First-principles data

1. NpLa$_2$Cs$_3$Se$_6$ (No. 12): r2SCAN+rVV10 magnitude of the Np spin magnetic moment with spin-orbit coupling 3.61 μB
2. AlAgSc (No. 194): r2SCAN spectral width of the indefinite-permittivity range 0.09 eV, average interband ε₂ between 800 and 2500 nm 19